At the HSE06 with spin–orbit coupling level, positive charge carriers (holes) in tetragonal AgScCr2O8 (No. 119) shows a thermopower at 600 K for a doping level of 1e+18 cm⁻³ of 705 uV/K, a thermopower at 600 K for a doping level of 1e+19 cm⁻³ of 507 uV/K, a thermopower at 600 K for a doping level of 1e+20 cm⁻³ of 311 uV/K and a thermopower at 600 K for a doping level of 1e+21 cm⁻³ of 129 uV/K. According to HSE06 with spin–orbit coupling, positive charge carriers (holes) in orthorhombic CaIrIn4 (No. 51) has a thermopower at 600 K for a doping level of 1e+18 cm⁻³ of 2 uV/K, a thermopower at 600 K for a doping level of 1e+19 cm⁻³ of 2 uV/K, a thermopower at 600 K for a doping level of 1e+20 cm⁻³ of 1 uV/K and a thermopower at 600 K for a doping level of 1e+21 cm⁻³ of -2 uV/K. At the r2SCAN with spin–orbit coupling level, mobile electrons in triclinic CsSb2S4 (No. 2) shows a thermopower at 600 K for a doping level of 1e+18 cm⁻³ of -570 uV/K, a thermopower at 600 K for a doping level of 1e+19 cm⁻³ of -373 uV/K, a thermopower at 600 K for a doping level of 1e+20 cm⁻³ of -184 uV/K and a thermopower at 600 K for a doping level of 1e+21 cm⁻³ of -42 uV/K. According to HSE06 with spin–orbit coupling, electrons in K2SbF5 (Cmcm) has a thermopower at 600 K for a doping level of 1e+18 cm⁻³ of -674 uV/K, a thermopower at 600 K for a doping level of 1e+19 cm⁻³ of -476 uV/K, a thermopower at 600 K for a doping level of 1e+20 cm⁻³ of -284 uV/K and a thermopower at 600 K for a doping level of 1e+21 cm⁻³ of -132 uV/K. At the r2SCAN with spin–orbit coupling level, positive charge carriers (holes) in erniggliite (Tl2SnAs2S6) (remark: The undoped crystal's own electrons and holes change the coefficient by 10 μV/K or more up to 10¹⁸ per cm³ at 900 K, and the second set's often at heavier doping and lower temperature too. Those values hang on the gap, and on giving electrons and holes the same relaxation time. r2SCAN usually makes a gap too narrow. HSE06 gives these bands a gap of 1.64 eV) shows a thermopower at 600 K for a doping level of 1e+18 cm⁻³ of 760 uV/K, a thermopower at 600 K for a doping level of 1e+19 cm⁻³ of 562 uV/K, a thermopower at 600 K for a doping level of 1e+20 cm⁻³ of 364 uV/K and a thermopower at 600 K for a doping level of 1e+21 cm⁻³ of 171 uV/K. According to r2SCAN with spin–orbit coupling, electrons in PbF2 (Fm-3m) has a thermopower at 600 K for a doping level of 1e+18 cm⁻³ of -689 uV/K, a thermopower at 600 K for a doping level of 1e+19 cm⁻³ of -491 uV/K, a thermopower at 600 K for a doping level of 1e+20 cm⁻³ of -295 uV/K and a thermopower at 600 K for a doping level of 1e+21 cm⁻³ of -119 uV/K. According to r2SCAN with spin–orbit coupling, positive charge carriers (holes) in monoclinic WO3 (No. 14) has a thermopower at 600 K for a doping level of 1e+18 cm⁻³ of 807 uV/K, a thermopower at 600 K for a doping level of 1e+19 cm⁻³ of 609 uV/K, a thermopower at 600 K for a doping level of 1e+20 cm⁻³ of 411 uV/K and a thermopower at 600 K for a doping level of 1e+21 cm⁻³ of 220 uV/K. At the r2SCAN with spin–orbit coupling level, mobile electrons in Gd2S3-type Sc2O3 shows a thermopower at 600 K for a doping level of 1e+18 cm⁻³ of -564 uV/K, a thermopower at 600 K for a doping level of 1e+19 cm⁻³ of -367 uV/K, a thermopower at 600 K for a doping level of 1e+20 cm⁻³ of -181 uV/K and a thermopower at 600 K for a doping level of 1e+21 cm⁻³ of -53 uV/K. According to r2SCAN with spin–orbit coupling, positive charge carriers (holes) in orthorhombic Rb2CuCl3 (No. 62) (remark: The holes are so heavy that they may hop rather than move in bands, which the calculation assumes) has a thermopower at 600 K for a doping level of 1e+18 cm⁻³ of 813 uV/K, a thermopower at 600 K for a doping level of 1e+19 cm⁻³ of 614 uV/K, a thermopower at 600 K for a doping level of 1e+20 cm⁻³ of 416 uV/K and a thermopower at 600 K for a doping level of 1e+21 cm⁻³ of 218 uV/K. At the HSE06 with spin–orbit coupling level, holes in K3ReO2(CN)4 (P-1) (remark: The holes are so heavy that they may hop rather than move in bands, which the calculation assumes) shows a thermopower at 600 K for a doping level of 1e+18 cm⁻³ of 774 uV/K, a thermopower at 600 K for a doping level of 1e+19 cm⁻³ of 576 uV/K, a thermopower at 600 K for a doping level of 1e+20 cm⁻³ of 376 uV/K and a thermopower at 600 K for a doping level of 1e+21 cm⁻³ of 168 uV/K. According to r2SCAN with spin–orbit coupling, holes in Bi3O4F (R-3m) has a thermopower at 600 K for a doping level of 1e+18 cm⁻³ of 802 uV/K, a thermopower at 600 K for a doping level of 1e+19 cm⁻³ of 603 uV/K, a thermopower at 600 K for a doping level of 1e+20 cm⁻³ of 406 uV/K and a thermopower at 600 K for a doping level of 1e+21 cm⁻³ of 211 uV/K. According to HSE06 with spin–orbit coupling, holes in GaAl3N4 (Pmn21) has a thermopower at 600 K for a doping level of 1e+18 cm⁻³ of 681 uV/K, a thermopower at 600 K for a doping level of 1e+19 cm⁻³ of 484 uV/K, a thermopower at 600 K for a doping level of 1e+20 cm⁻³ of 295 uV/K and a thermopower at 600 K for a doping level of 1e+21 cm⁻³ of 153 uV/K. At the HSE06 with spin–orbit coupling level, holes in Y2ZnSe4 (Fd-3m) shows a thermopower at 600 K for a doping level of 1e+18 cm⁻³ of 586 uV/K, a thermopower at 600 K for a doping level of 1e+19 cm⁻³ of 389 uV/K, a thermopower at 600 K for a doping level of 1e+20 cm⁻³ of 201 uV/K and a thermopower at 600 K for a doping level of 1e+21 cm⁻³ of 68 uV/K. At the HSE06 with spin–orbit coupling level, holes in CaSeO4 (I41/a) (remark: The holes are so heavy that they may hop rather than move in bands, which the calculation assumes) shows a thermopower at 600 K for a doping level of 1e+18 cm⁻³ of 861 uV/K, a thermopower at 600 K for a doping level of 1e+19 cm⁻³ of 663 uV/K, a thermopower at 600 K for a doping level of 1e+20 cm⁻³ of 464 uV/K and a thermopower at 600 K for a doping level of 1e+21 cm⁻³ of 265 uV/K. At the HSE06 with spin–orbit coupling level, mobile electrons in rhombohedral Sr2LaBiO6 (No. 148) shows a thermopower at 600 K for a doping level of 1e+18 cm⁻³ of -629 uV/K, a thermopower at 600 K for a doping level of 1e+19 cm⁻³ of -432 uV/K, a thermopower at 600 K for a doping level of 1e+20 cm⁻³ of -240 uV/K and a thermopower at 600 K for a doping level of 1e+21 cm⁻³ of -92 uV/K. At the r2SCAN with spin–orbit coupling level, holes in MoCoB (Pnma) (remark: The undoped crystal's own electrons and holes change the coefficient by 10 μV/K or more up to 10²¹ per cm³ at 300 K, up to 10²¹ at 600 K and up to 10²¹ at 900 K, and the second set's often at heavier doping and lower temperature too. Those values hang on the overlap, and on giving electrons and holes the same relaxation time. r2SCAN can close a real gap. HSE06 gives these bands no gap) shows a thermopower at 600 K for a doping level of 1e+18 cm⁻³ of 7 uV/K, a thermopower at 600 K for a doping level of 1e+19 cm⁻³ of 7 uV/K, a thermopower at 600 K for a doping level of 1e+20 cm⁻³ of 9 uV/K and a thermopower at 600 K for a doping level of 1e+21 cm⁻³ of 20 uV/K. At the HSE06 with spin–orbit coupling level, electrons in Na3MoO3N (Pmn21) shows a thermopower at 600 K for a doping level of 1e+18 cm⁻³ of -672 uV/K, a thermopower at 600 K for a doping level of 1e+19 cm⁻³ of -475 uV/K, a thermopower at 600 K for a doping level of 1e+20 cm⁻³ of -287 uV/K and a thermopower at 600 K for a doping level of 1e+21 cm⁻³ of -142 uV/K. According to HSE06 with spin–orbit coupling, holes in CuGa2AsS2 (I-4m2) has a thermopower at 600 K for a doping level of 1e+18 cm⁻³ of 631 uV/K, a thermopower at 600 K for a doping level of 1e+19 cm⁻³ of 434 uV/K, a thermopower at 600 K for a doping level of 1e+20 cm⁻³ of 249 uV/K and a thermopower at 600 K for a doping level of 1e+21 cm⁻³ of 100 uV/K. At the r2SCAN with spin–orbit coupling level, mobile electrons in tetragonal La3WN5 (No. 140) (remark: The undoped crystal's own electrons and holes change the coefficient by 10 μV/K or more up to 10¹⁹ per cm³ at 900 K, and the second set's often at heavier doping and lower temperature too. Those values hang on the gap, and on giving electrons and holes the same relaxation time. r2SCAN usually makes a gap too narrow. HSE06 gives these bands a gap of 1.57 eV) shows a thermopower at 600 K for a doping level of 1e+18 cm⁻³ of -731 uV/K, a thermopower at 600 K for a doping level of 1e+19 cm⁻³ of -534 uV/K, a thermopower at 600 K for a doping level of 1e+20 cm⁻³ of -337 uV/K and a thermopower at 600 K for a doping level of 1e+21 cm⁻³ of -146 uV/K. According to HSE06 with spin–orbit coupling, electrons in RbAuTe (Pmma) has a thermopower at 600 K for a doping level of 1e+18 cm⁻³ of -487 uV/K, a thermopower at 600 K for a doping level of 1e+19 cm⁻³ of -291 uV/K and a thermopower at 600 K for a doping level of 1e+20 cm⁻³ of -116 uV/K. According to r2SCAN with spin–orbit coupling, mobile electrons in monoclinic ZrGe2F8 (No. 12) has a thermopower at 600 K for a doping level of 1e+18 cm⁻³ of -775 uV/K, a thermopower at 600 K for a doping level of 1e+19 cm⁻³ of -577 uV/K, a thermopower at 600 K for a doping level of 1e+20 cm⁻³ of -378 uV/K and a thermopower at 600 K for a doping level of 1e+21 cm⁻³ of -181 uV/K. At the r2SCAN with spin–orbit coupling level, mobile electrons in monoclinic CuNbO3 (No. 12) (remark: The undoped crystal's own electrons and holes change the coefficient by 10 μV/K or more up to 10¹⁸ per cm³ at 900 K, and the second set's often at heavier doping and lower temperature too. Those values hang on the gap, and on giving electrons and holes the same relaxation time. r2SCAN usually makes a gap too narrow. HSE06 gives these bands a gap of 2.19 eV) shows a thermopower at 600 K for a doping level of 1e+18 cm⁻³ of -761 uV/K, a thermopower at 600 K for a doping level of 1e+19 cm⁻³ of -562 uV/K, a thermopower at 600 K for a doping level of 1e+20 cm⁻³ of -363 uV/K and a thermopower at 600 K for a doping level of 1e+21 cm⁻³ of -157 uV/K. According to HSE06 with spin–orbit coupling, mobile electrons in hexagonal LiBaP (No. 194) has a thermopower at 600 K for a doping level of 1e+18 cm⁻³ of -626 uV/K, a thermopower at 600 K for a doping level of 1e+19 cm⁻³ of -429 uV/K, a thermopower at 600 K for a doping level of 1e+20 cm⁻³ of -238 uV/K and a thermopower at 600 K for a doping level of 1e+21 cm⁻³ of -89 uV/K. According to HSE06 with spin–orbit coupling, positive charge carriers (holes) in monoclinic YAs3O9 (No. 9) (remark: The holes are so heavy that they may hop rather than move in bands, which the calculation assumes) has a thermopower at 600 K for a doping level of 1e+18 cm⁻³ of 766 uV/K, a thermopower at 600 K for a doping level of 1e+19 cm⁻³ of 568 uV/K, a thermopower at 600 K for a doping level of 1e+20 cm⁻³ of 369 uV/K and a thermopower at 600 K for a doping level of 1e+21 cm⁻³ of 170 uV/K. According to HSE06 with spin–orbit coupling, holes in beta-GaS (P63/mmc) has a thermopower at 600 K for a doping level of 1e+18 cm⁻³ of 579 uV/K, a thermopower at 600 K for a doping level of 1e+19 cm⁻³ of 382 uV/K and a thermopower at 600 K for a doping level of 1e+20 cm⁻³ of 190 uV/K. At the HSE06 with spin–orbit coupling level, positive charge carriers (holes) in ordered Hf0.5Zr0.5O2 (No. 65) shows a thermopower at 600 K for a doping level of 1e+18 cm⁻³ of 664 uV/K, a thermopower at 600 K for a doping level of 1e+19 cm⁻³ of 466 uV/K, a thermopower at 600 K for a doping level of 1e+20 cm⁻³ of 271 uV/K and a thermopower at 600 K for a doping level of 1e+21 cm⁻³ of 105 uV/K. According to HSE06 with spin–orbit coupling, mobile electrons in monoclinic InAl2As3 (No. 9) has a thermopower at 600 K for a doping level of 1e+18 cm⁻³ of -536 uV/K, a thermopower at 600 K for a doping level of 1e+19 cm⁻³ of -344 uV/K, a thermopower at 600 K for a doping level of 1e+20 cm⁻³ of -176 uV/K and a thermopower at 600 K for a doping level of 1e+21 cm⁻³ of -78 uV/K. At the HSE06 with spin–orbit coupling level, mobile electrons in orthorhombic AlPS4 (No. 16) shows a thermopower at 600 K for a doping level of 1e+18 cm⁻³ of -734 uV/K, a thermopower at 600 K for a doping level of 1e+19 cm⁻³ of -535 uV/K, a thermopower at 600 K for a doping level of 1e+20 cm⁻³ of -337 uV/K and a thermopower at 600 K for a doping level of 1e+21 cm⁻³ of -142 uV/K. At the r2SCAN with spin–orbit coupling level, mobile electrons in monoclinic Li3Ba2TaN4 (No. 15) shows a thermopower at 600 K for a doping level of 1e+18 cm⁻³ of -716 uV/K, a thermopower at 600 K for a doping level of 1e+19 cm⁻³ of -518 uV/K, a thermopower at 600 K for a doping level of 1e+20 cm⁻³ of -321 uV/K and a thermopower at 600 K for a doping level of 1e+21 cm⁻³ of -137 uV/K. At the r2SCAN with spin–orbit coupling level, positive charge carriers (holes) in tetragonal Ag2CdSiTe4 (No. 121) (remark: The undoped crystal's own electrons and holes change the coefficient by 10 μV/K or more up to 10¹⁸ per cm³ at 600 K and up to 10¹⁹ at 900 K, and the second set's often at heavier doping and lower temperature too. Those values, of which some even have their sign reversed, hang on the gap, and on giving electrons and holes the same relaxation time. r2SCAN usually makes a gap too narrow. HSE06 gives these bands a gap of 0.90 eV) shows a thermopower at 600 K for a doping level of 1e+18 cm⁻³ of 523 uV/K, a thermopower at 600 K for a doping level of 1e+19 cm⁻³ of 360 uV/K, a thermopower at 600 K for a doping level of 1e+20 cm⁻³ of 196 uV/K and a thermopower at 600 K for a doping level of 1e+21 cm⁻³ of 92 uV/K. At the HSE06 with spin–orbit coupling level, positive charge carriers (holes) in orthorhombic ordered AgTe0.5S0.5 (No. 36) shows a thermopower at 600 K for a doping level of 1e+18 cm⁻³ of -46 uV/K, a thermopower at 600 K for a doping level of 1e+19 cm⁻³ of -38 uV/K, a thermopower at 600 K for a doping level of 1e+20 cm⁻³ of 36 uV/K and a thermopower at 600 K for a doping level of 1e+21 cm⁻³ of 33 uV/K. According to r2SCAN with spin–orbit coupling, electrons in Sb2Te5 (C2/m) (remark: The undoped crystal's own electrons and holes change the coefficient by 10 μV/K or more up to 10¹⁹ per cm³ at 600 K and up to 10¹⁹ at 900 K, and the second set's often at heavier doping and lower temperature too. Those values hang on the gap, and on giving electrons and holes the same relaxation time. r2SCAN usually makes a gap too narrow. HSE06 gives these bands a gap of 0.49 eV) has a thermopower at 600 K for a doping level of 1e+18 cm⁻³ of -214 uV/K, a thermopower at 600 K for a doping level of 1e+19 cm⁻³ of -267 uV/K and a thermopower at 600 K for a doping level of 1e+20 cm⁻³ of -131 uV/K.